crystal, symmetry, functional, remark, result, observed
monoclinic Cl2 Cu2 Hg1 I2, P2, r²SCAN+rVV10, -, hull distance 41 meV atom⁻¹; cohesive energy 2.54 eV per atom; mass per unit volume 5.61 g cm⁻³; formation energy per atom including spin-orbit coupling -0.458 eV per atom, -
Li2CuO2, C2/m, r²SCAN+U, -, hull distance 27 meV atom⁻¹; mass per unit volume 4.00 g cm⁻³, "Li2CuO2 (Immm): density = 3.68 g/cm³ (single crystal, X-ray diffraction)"
orthorhombic Rb2LiSb (rubidium lithium antimonide), Cmcm, r²SCAN+rVV10, -, hull distance 1 meV atom⁻¹; cohesive energy 2.12 eV per atom; mass per unit volume 3.22 g cm⁻³; formation energy per atom including spin-orbit coupling -0.600 eV per atom, -
monoclinic Li4TiTcO6 (lithium titanium technetium oxide), C2, r2SCAN meta-GGA, -, hull distance 18 meV atom⁻¹; cohesive energy 5.28 eV per atom; mass per unit volume 4.15 g cm⁻³, -
rhombohedral Tl2PbBeCl6 (thallium lead beryllium chloride), R3, r²SCAN+rVV10, -, hull distance 123 meV atom⁻¹; cohesive energy 3.31 eV per atom; mass per unit volume 4.57 g cm⁻³; formation energy per atom including spin-orbit coupling -1.286 eV per atom, -
Li2SrThF8, I-4, r2SCAN meta-GGA, -, hull distance 16 meV atom⁻¹; cohesive energy 5.47 eV per atom; mass per unit volume 4.97 g cm⁻³; formation energy per atom including spin-orbit coupling -3.980 eV per atom, -
orthorhombic PrEuCuS3 (praseodymium europium copper sulfide), Pnma, r2SCAN meta-GGA, 4f levels left out, hull distance 0.0 meV atom⁻¹; mass per unit volume 5.82 g cm⁻³; total magnetic moment without the Pr 4f contribution 0.00 μB per formula unit, -
triclinic Ag2 S3 Se1 Si1 Sr1, P1, r2SCAN meta-GGA, -, hull distance 16 meV atom⁻¹; cohesive energy 3.93 eV per atom; mass per unit volume 4.61 g cm⁻³, -
triclinic Cl1 Mo1 O4 Yb1, P-1, r2SCAN meta-GGA, -, hull distance 0.0 meV atom⁻¹; cohesive energy 5.46 eV per atom; mass per unit volume 5.17 g cm⁻³; formation energy per atom including spin-orbit coupling -2.573 eV per atom, -
orthorhombic Cs2HgCl4 (caesium tetrachloromercurate), Pnma, r²SCAN+rVV10, -, hull distance 17 meV atom⁻¹; cohesive energy 2.81 eV per atom; mass per unit volume 4.19 g cm⁻³; formation energy per atom including spin-orbit coupling -1.729 eV per atom, -
cubic CoAsS (cobalt arsenic sulfide), P2_13, r2SCAN meta-GGA, -, hull distance 12 meV atom⁻¹; cohesive energy 3.99 eV per atom; mass per unit volume 6.41 g cm⁻³, density = 6330 kg/m³ (cobaltite)
C13H17N3O, Cc, r²SCAN+rVV10, -, hull distance 228 meV atom⁻¹; cohesive energy 4.68 eV per atom; mass per unit volume 1.34 g cm⁻³, -
alpha-palladium dichloride, -, r²SCAN+rVV10, -, hull distance 36 meV atom⁻¹; cohesive energy 3.03 eV per atom; mass per unit volume 4.37 g cm⁻³, "density = 4 g/cm³ (orthorhombic, 291 K); PdCl2 (phase not stated): cohesive energy = 2.83 eV per atom (heats of formation)"
monoclinic ordered BaTe0.25Se0.25S0.5, P2/m, r²SCAN+rVV10, -, hull distance 29 meV atom⁻¹; cohesive energy 4.86 eV per atom; mass per unit volume 4.73 g cm⁻³; formation energy per atom including spin-orbit coupling -2.322 eV per atom, -
monoclinic K2BaUTe4 (potassium barium uranium telluride), P2/m, r²SCAN+rVV10, -, hull distance 29 meV atom⁻¹; cohesive energy 3.93 eV per atom; mass per unit volume 5.08 g cm⁻³, -
orthorhombic Be1 Na2 O6 Si2, Fdd2, r2SCAN meta-GGA, -, hull distance 0.0 meV atom⁻¹; cohesive energy 5.74 eV per atom; mass per unit volume 2.71 g cm⁻³, "density = 2.7 g/cm³ (chkalovite, calculated from X-ray cell)"